Calculated properties

Compound; Symmetry; Functional; Result
C₄Cl₆Ge₂O₄Ru; No. 14; r²SCAN+rVV10; volume of the conventional unit cell (34 atoms) 721.4 Å³
Hf₂Mo₃Fe; No. 166; SevenNet-l3i5 (machine-learned potential); volume of the conventional unit cell (hexagonal axes, Z = 3) 310.4 Å³